When hexagonal CeIrSn in P-62m, No. 189 is calculated with r²SCAN, the B is 125 GPa.